| compound | symmetry | theory | result |
|---|---|---|---|
| C6H14N4O4S2 | P-1, triclinic | PET-OMat-S+D3(BJ) (machine-learned potential) | volume of the conventional unit cell (30 atoms) 300.6 Å³ |
| Al3BP4 | Pmm2, orthorhombic | PET-MAD-S 1.6 (machine-learned potential) | unit cell volume (8 atoms) 145.5 Å³; volume per atom 18.18 Å³ |
| Mg3Zn3N4 | P2/m, monoclinic | PBEsol | unit cell volume 119.6 Å³; number of formula units Z 1 |
| MnCaTe2 | C2/m, monoclinic | MACE-MPA-0 (machine-learned potential) | cell volume V 231.2 Å³; number of formula units Z 2; volume per atom 28.89 Å³ |
| CH4N2Te | P21/c, monoclinic | HSE06+D3(BJ) | unit cell volume (32 atoms) 457.6 Å³ |
| Ir3Pd | Pmmn | HSE06 | conventional cell volume 113.6 Å³; number of atoms in the cell 8 |
| Al2PdMo2B2 | Cmmm, orthorhombic | PBEsol | conventional cell volume 165.3 Å³; number of atoms in the cell 14 |
| WLi3O4 | P-1, triclinic | r2SCAN | unit cell volume 143.8 Å³; number of atoms in the cell 16; volume per atom 8.990 Å³ |
| Cu2AgPO4 | Cmcm, orthorhombic | r2SCAN+rVV10 | unit-cell volume 362.6 Å³; number of formula units Z 4; volume per atom 11.33 Å³ |
| Sr2CaCr2O7 | Cmcm | PBE+U | volume of the unit cell (Z = 4) 595.2 Å³ |
| FeYSi | P4/nmm, tetragonal | HSE06 | cell volume 104.7 Å³; number of formula units Z 2 |
| ZnCdMg2O4 | P4/mmm, tetragonal | PBEsol | cell volume (8 atoms) 85.30 Å³; volume per atom 10.66 Å³ |
| SrAuZn2Ga | Imm2 | PET-MAD-S 1.6 (machine-learned potential) | unit cell volume (10 atoms) 207.6 Å³ |
| fluorite-type lutetium dihydride | - | PBE | volume of the conventional unit cell (Z = 4) 126.0 Å³ |
| Cu2AgCo | P-6m2, hexagonal | MACE-MPA-0 (machine-learned potential) | unit cell volume 53.81 Å³; number of formula units Z 1 |
| Na5PS | P4/mmm, tetragonal | SCAN | unit cell volume 149.9 Å³; number of atoms in the cell 7 |
| ErRh2Si2 | I4/mmm | PBE | unit-cell volume (Z = 2) 162.8 Å³; volume per atom 16.28 Å³ |
| 3C-silver | - | PBE | unit cell volume 71.40 Å³; number of atoms in the cell 4 |
| AlScIn2N4 | R-3m | PET-OMAD-S (machine-learned potential) | volume of the unit cell (hexagonal axes) 267.2 Å³; number of formula units Z 3; volume per atom 11.13 Å³ |
| Ti2ZrTe6 | P-31m, trigonal | HSE06+D3(BJ) | volume of the unit cell 231.4 Å³; number of atoms in the cell 9; volume per atom 25.71 Å³ |
| alpha-titanium trichloride | - | rev-vdW-DF2 | unit-cell volume (hexagonal axes, 24 atoms) 536.5 Å³; volume per atom 22.36 Å³ |
| Ag2HgSnS2Te2 | C2 | PBEsol | cell volume V 447.1 Å³; number of formula units Z 2 |
| Mo2YN5 | Pmmn, orthorhombic | r2SCAN | unit cell volume 217.1 Å³; number of atoms in the cell 16 |
| Sc4PdAl | F-43m | r2SCAN | cell volume 2038 Å³; number of atoms in the cell 96 |
| HfAg2Cs2Te4 | P42/mcm, tetragonal | PBE | unit cell volume 690.7 Å³; number of atoms in the cell 18 |
| open-framework Si (Si24) | Cmcm | spline MEAM (force field) | conventional cell volume (24 atoms) 504.3 Å³ |
| Al6As4SbP | Cm | PBE | conventional cell volume (Z = 2) 577.7 Å³; volume per atom 24.07 Å³ |
| SnHfSi2O8 | Immm, orthorhombic | PBEsol | unit cell volume (24 atoms) 240.8 Å³ |
| Ca9Sb2B3O9As | P63/mmc, hexagonal | r2SCAN | unit cell volume 853.0 Å³; number of atoms in the cell 48 |
| GaB3N3As | Pmm2, orthorhombic | r2SCAN+D3(BJ) | unit-cell volume 97.85 Å³; number of formula units Z 1 |
| cristobalite-type BPO4 | I-4 | HSE06 | volume of the unit cell (Z = 2) 128.5 Å³; volume per atom 10.71 Å³ |
| In5Ru2Zr4 | P2/m, monoclinic | r2SCAN | unit cell volume 233.4 Å³; number of atoms in the cell 11 |